Calculated properties

AsCaO3 [R-3] was studied in Hartree-Fock, where its median photon energy hν for optical transitions equals 16.04 eV. Within r²SCAN, Cs4Li2PBi [Amm2] is found to have a median photon energy hν for optical transitions of 3.146 eV.